Task: estimate the r²SCAN result for BaZn₂Al₄ [Cmmm].
Answer: wavelength of the dip in R(λ) 480 nm and reflectivity at the dip 67 %

Q: What does r²SCAN give for Ca₂CoZnN [P4/mmm]?
A: The wavelength of the dip in R(λ) is 440 nm and the reflectivity at the dip is 40 %.

Q: What does r²SCAN give for WIr [P4/mmm]?
A: The wavelength of the dip in R(λ) is 560 nm and the reflectivity at the dip is 54 %.

Q: What does r²SCAN give for Y₂CuZn₃ [Pmm2]?
A: The wavelength of the dip in R(λ) is 400 nm and the reflectivity at the dip is 27 %.

Task: estimate the r²SCAN result for YScNiIr [F-43m].
Answer: wavelength of the dip in R(λ) 480 nm and reflectivity at the dip 34 %

Q: What does r²SCAN give for MgCoGe₂ [Cmcm]?
A: The wavelength of the dip in R(λ) is 500 nm and the reflectivity at the dip is 49 %.

Q: What does r²SCAN give for ordered ZnGa₁.₅Al₀.₅ [P2₁/m]?
A: The wavelength of the dip in R(λ) is 720 nm and the reflectivity at the dip is 71 %.

Q: What does r2SCAN+rVV10 give for Y₄SbPSe₂ [P2/m]?
A: The wavelength of the dip in R(λ) is 710 nm and the reflectivity at the dip is 14 %.

Task: estimate the r²SCAN result for TiGa₆ [P6₃/mmc].
Answer: wavelength of the dip in R(λ) 410 nm and reflectivity at the dip 57 %

Q: What does r²SCAN give for La2AgAl4Ge3 [P-4m2]?
A: The wavelength of the dip in R(λ) is 440 nm and the reflectivity at the dip is 54 %.

Q: What does r²SCAN give for Ti2Au6Zn [C2/m]?
A: The wavelength of the dip in R(λ) is 550 nm and the reflectivity at the dip is 49 %.

Task: estimate the r²SCAN result for LaRhAs2 [R-3m].
Answer: wavelength of the dip in R(λ) 390 nm and reflectivity at the dip 40 %

Q: What does r²SCAN give for HfNbRu₂ [P4/mmm]?
A: The wavelength of the dip in R(λ) is 740 nm and the reflectivity at the dip is 48 %.

Q: What does r²SCAN give for LaSeS [I4/mmm]?
A: The wavelength of the dip in R(λ) is 450 nm and the reflectivity at the dip is 16 %.

Q: What does r²SCAN give for ScTiNi₂Sn₂ [R3m]?
A: The wavelength of the dip in R(λ) is 580 nm and the reflectivity at the dip is 46 %.

Q: What does r²SCAN give for LaNi₂Al₃ [Cmcm]?
A: The wavelength of the dip in R(λ) is 650 nm and the reflectivity at the dip is 48 %.

Q: What does r²SCAN give for Y₅Cu₄Au [P4/mmm]?
A: The wavelength of the dip in R(λ) is 410 nm and the reflectivity at the dip is 29 %.

Q: What does r²SCAN give for YAuZn [P-62m]?
A: The wavelength of the dip in R(λ) is 660 nm and the reflectivity at the dip is 50 %.

Q: What does r²SCAN give for Ta2Pd3Pt4 [C2/m]?
A: The wavelength of the dip in R(λ) is 460 nm and the reflectivity at the dip is 53 %.

Task: estimate the r²SCAN result for BaRh2P4 [I4/mmm].
Answer: wavelength of the dip in R(λ) 440 nm and reflectivity at the dip 32 %

Q: What does r²SCAN give for Sc₈As₃Se₄S [R3̄m]?
A: The wavelength of the dip in R(λ) is 700 nm and the reflectivity at the dip is 19 %.

Q: What does r²SCAN give for Mn₃Co [Cmcm]?
A: The wavelength of the dip in R(λ) is 740 nm and the reflectivity at the dip is 52 %.

Q: What does r²SCAN give for BaCuP₂ [Cmcm]?
A: The wavelength of the dip in R(λ) is 510 nm and the reflectivity at the dip is 33 %.

Task: estimate the r²SCAN result for Sc₄Sb₂N [I4/mmm].
Answer: wavelength of the dip in R(λ) 580 nm and reflectivity at the dip 28 %